{"compound": "TiPtAu₇", "space_group": "Imm2", "method": "PBEsol", "remark": "doubtful: it relaxed to a cell whose proportions differ from the given one's by over 8%", "volume of the unit cell (Z = 2) [Å³]": 299.4}
{"compound": "Cd₂GeSiSb₄", "space_group": "I4̄", "method": "r²SCAN", "volume of the unit cell [Å³]": 495.2, "number of formula units Z": 2}
{"compound": "Hg2SnGeP4", "space_group": "I-4", "method": "r²SCAN+rVV10", "volume of the unit cell [Å³]": 377.5, "number of formula units Z": 2, "volume per atom [Å³]": 23.59}
{"compound": "CaB2HfO6", "space_group": "R-3c", "method": "SCAN+rVV10", "volume of the unit cell (hexagonal axes, Z = 6) [Å³]": 669.8}
{"compound": "YAlGe", "space_group": "I4₁md", "method": "PET-OMat-S (machine-learned potential)", "volume of the unit cell [Å³]": 253.6, "number of atoms in the cell": 12}
{"compound": "tetraboron carbide", "space_group": "Cm", "method": "PBE", "volume of the unit cell [Å³]": 217.8, "number of formula units Z": 6}
{"compound": "rhombohedral lanthanum aluminium oxide", "method": "r²SCAN+D3(BJ)", "volume of the unit cell (hexagonal axes) [Å³]": 323.9, "number of atoms in the cell": 30}
{"compound": "MgGa₂SiAs₄", "space_group": "Aem2", "method": "SG4", "volume of the unit cell (Z = 4) [Å³]": 733.7, "volume per atom [Å³]": 22.93}
{"compound": "CuGePSe", "space_group": "Pca2₁", "method": "r²SCAN", "volume of the unit cell (Z = 4) [Å³]": 324.5, "volume per atom [Å³]": 20.28}
{"compound": "wurtzite zinc monoselenide", "method": "LDA", "volume of the unit cell [Å³]": 87.31, "number of atoms in the cell": 4}
{"compound": "Mg2Hg3STe4", "space_group": "R3m", "method": "vdW-DF-cx", "volume of the unit cell (hexagonal axes) [Å³]": 1000, "number of formula units Z": 3, "volume per atom [Å³]": 33.34}
{"compound": "ordered Zr₀.₂₅Ti₀.₇₅", "space_group": "P6/mmm", "method": "r²SCAN", "volume of the unit cell (12 atoms) [Å³]": 228.2, "volume per atom [Å³]": 19.02}
{"compound": "Ca₆SnS₈", "space_group": "Fm3̄m", "method": "PBEsol", "volume of the unit cell (Z = 4) [Å³]": 1414}
{"compound": "Sc₂Zr₂Au", "space_group": "I4/mmm", "method": "MACE-MPA-0 (machine-learned potential)", "volume of the unit cell (Z = 2) [Å³]": 220.5, "volume per atom [Å³]": 22.05}
{"compound": "V₄InC₂As", "space_group": "P6̄m2", "method": "r²SCAN", "volume of the unit cell [Å³]": 100.2, "number of atoms in the cell": 8}
{"compound": "bismuth orthoniobate", "space_group": "Cmmm", "method": "PBE", "volume of the unit cell [Å³]": 173.4, "number of formula units Z": 2, "volume per atom [Å³]": 14.45}
{"compound": "In₄SbAs₃", "space_group": "P4̄3m", "method": "PW91", "volume of the unit cell [Å³]": 247.4, "number of formula units Z": 1}
{"compound": "KCr₇O₁₂", "space_group": "R3̄", "method": "PBE+U", "volume of the unit cell (hexagonal axes) [Å³]": 619.2, "number of atoms in the cell": 60}
{"compound": "Bi₃SbS₆", "space_group": "P2₁/m", "method": "r²SCAN+rVV10", "volume of the unit cell (20 atoms) [Å³]": 519.0}
{"compound": "VMoSi", "space_group": "Pnma", "method": "r²SCAN", "volume of the unit cell (Z = 4) [Å³]": 170.7}
{"compound": "Zr₂PdSb₃", "space_group": "P4̄m2", "method": "PET-OMAD-S (machine-learned potential)", "volume of the unit cell [Å³]": 130.6, "number of atoms in the cell": 6}
{"compound": "titanium(IV) oxide", "space_group": "P3̄m1", "method": "r²SCAN", "volume of the unit cell (3 atoms) [Å³]": 36.45}
{"compound": "Ti3GaC", "space_group": "P4/mbm", "method": "r²SCAN", "volume of the unit cell (Z = 2) [Å³]": 142.3}
{"compound": "ReWCr₁₀", "space_group": "P1̄", "method": "HSE06", "volume of the unit cell [Å³]": 142.8, "number of atoms in the cell": 12}
{"compound": "W", "space_group": "Fm-3m", "method": "SevenNet-l3i5 (machine-learned potential)", "volume of the unit cell [Å³]": 66.23, "number of atoms in the cell": 4}
{"compound": "LaIn₇Ga₂₄O₄₈", "space_group": "Cm", "method": "B3LYP", "volume of the unit cell [Å³]": 1992, "number of formula units Z": 2}
{"compound": "ZnY₂SnN₄", "space_group": "I4̄2m", "method": "r²SCANh", "volume of the unit cell [Å³]": 252.9, "number of formula units Z": 2}
{"compound": "AgLiIn₂Te₄", "space_group": "I4̄", "method": "PET-OMat-S+D3(BJ) (machine-learned potential)", "volume of the unit cell (Z = 2) [Å³]": 522.5}
{"compound": "SrPdFeAl₅", "space_group": "Imm2", "method": "PET-OMat-S (machine-learned potential)", "volume of the unit cell (Z = 2) [Å³]": 299.2, "volume per atom [Å³]": 18.70}
{"compound": "Ge2Si5H2", "space_group": "Aem2", "method": "r²SCAN+D4", "volume of the unit cell [Å³]": 2224, "number of atoms in the cell": 108, "volume per atom [Å³]": 20.59}
{"compound": "V7(PO4)6", "space_group": "P-1", "method": "r²SCAN+U", "volume of the unit cell (Z = 1) [Å³]": 413.7}
{"compound": "In6Se3S2", "space_group": "R-3m", "method": "r²SCAN+rVV10", "volume of the unit cell (hexagonal axes) [Å³]": 829.6, "number of formula units Z": 3, "volume per atom [Å³]": 25.14}